- Br₂ClRbSn (#140): hybrid DFT (HSE06) calculated smallest direct gap 1.43 eV, calculated SOC-corrected band gap 1.08 eV, calculated direct band gap with SOC 1.08 eV
- BO₆SbTe (#159), wavelength: 1064: at 1064 nm, r²SCAN carried to HSE06's gap by Miller's rule max. d_eff (phase-matched, λ = 1064 nm) 4.78 pm/V, squared phase-matched non-linear coefficient over refractive index cubed at 1064 nm 3.22 pm²/V², d_powder(1064 nm) 6.25 pm/V, maximum SHG coefficient d for parallel pump and harmonic polarizations at 1064 nm 8.32 pm/V
- C₁₅H₁₃F (#9): r²SCAN+rVV10 average volume per atom 9.1 Å³ per atom
- Hf₃PtRu₂ (#123): DFT (r2SCAN) absorptive part of the interband relative permittivity at 3 eV 12, absorptive part of the interband relative permittivity at 5 eV 12